crystal & symmetry & case & theory & remark & surface formation energy [J m-2] \\
\hline
CsRbO2Cl & Cm & (010) surface, 4.9 Å film & r²SCAN & doubtful: the reference from which the result counts may be unsound & 0.19 \\
AlZn$_{11}$Y & C2/m & (20$\bar{1}$) surface plane & r²SCAN & - & 1.18 \\
Y$_{2}$Se$_{3}$ & Fddd & (001) surface plane & r2SCAN+rVV10 & - & 0.65 \\
PtFe$_{2}$B$_{2}$ & Cmmm & (111) surface plane & r²SCAN & - & 1.80 \\
Al$_{2}$GaFe$_{3}$ & P4/mmm & (110) surface plane, thickness t = 8.1 Å & PET-OMat-S (machine-learned potential) & - & 1.54 \\
SnAgCsCl$_{6}$ & P312 & (11$\bar{2}$0) surface plane, thickness t = 6.8 Å & PBEsol & - & 0.17 \\
Rh$_{3}$Te$_{2}$ & Cmcm & (100) surface plane, Rh$_{3}$Te$_{2}$-terminated, with Rh$_{3}$Te$_{2}$ beneath & r²SCAN & - & 0.83 \\
Sn$_{4}$Sr & Cmcm & (110) surface plane, thickness t = 9.1 Å & PBEsol & - & 0.55 \\
MgScNi & P4/mmm & (110) surface, 9.0 Å film & r²SCAN & - & 1.22 \\
Mg$_{4}$P$_{6}$N$_{12}$Se & I$\bar{4}$3m & (100) surface plane, terminated by half a layer of P, with 2 Mg beneath & r²SCAN & - & 2.05 \\
K2S3O6 & Pnma & (101) surface & r²SCAN & - & 0.21 \\
C$_{17}$H$_{9}$Cl$_{2}$NO$_{3}$Pb & P$\bar{1}$ & (100) surface plane, Cl-terminated, with H beneath & r2SCAN+rVV10 & - & 0.19 \\
Cu$_{2}$O$_{3}$ & Fdd2 & (010) surface plane, thickness t = 11.9 Å & HSE06 & - & 1.30 \\
L12 AuCu$_{3}$ & - & (110) surface plane, terminated by half a layer of Cu, with CuAu beneath & r²SCAN & - & 1.54 \\
Sn$_{2}$Ni$_{2}$TiSc & R3m & (0001) surface plane, spin-unpolarized & r²SCAN & - & 1.47 \\
Ga$_{5}$Co$_{6}$Fe & Cmmm & (010) surface plane & r²SCAN & - & 1.46 \\
ZnWO4 & P2/c & (010) surface, ending in 2 O over Zn & r²SCAN & - & 0.47 \\
Bi$_{2}$PdSe$_{4}$O$_{12}$ & P2$_{1}$/c & (10$\bar{1}$) surface plane, terminated by half a layer of Se$_{2}$O$_{4}$, with O, Bi, O, SeO, PdO$_{2}$, SeO, O, Bi, O, Se$_{2}$O$_{4}$ and O beneath & r²SCAN & - & 0.43 \\
HfTi2Ge2 & P4/mbm & (101) surface, 12.2 Å film & r2SCAN+SOC & doubtful: it includes the strain energy of another functional's geometry & 2.17 \\
Pt$_{2}$Ba$_{5}$O$_{9}$ & P321 & (10$\bar{1}$0) surface plane & r²SCAN & - & 0.94 \\
AuSbS$_{2}$ & P$\bar{1}$ & (100) surface plane, thickness t = 10.7 Å & PBEsol & - & 0.22 \\
Ta$_{5}$N$_{6}$ & P6$_{3}$/mcm & (20$\bar{2}$3) surface plane & r²SCAN & - & 2.31 \\
spinel Rh$_{2}$MnO$_{4}$ & - & (100) surface plane, terminated by half a layer of Mn, with 2 O beneath & r2SCAN+U & - & 1.60 \\
La5Sn3 & P63/mcm & (10-10) surface, ending in Sn over La & r²SCAN & - & 0.90 \\